First-principles data

Task: estimate the r2SCAN result for KNa2PO4 [Pna21].
Answer: maximum electromechanical coupling coefficient k_t² 2.4 %, maximum longitudinal piezoelectric strain coefficient 15.7 pC/N, highest longitudinal piezoelectric stress constant 0.31 C m⁻², max. clamped-film piezoelectric constant e31,f 0.59 C m⁻², piezoelectric voltage coefficient g_33 along the direction of its maximum 221.0 mV m/N and maximum piezoelectric energy-harvesting FOM (e31,f)²/(ε_0ε_r) 5.2 GPa

Task: estimate the r2SCAN result for trigonal In₂Zn₂AgAu [P3m1, #156] (on the lattice of AuAgCu2In2).
Answer: calculated band-gap energy 0.0 eV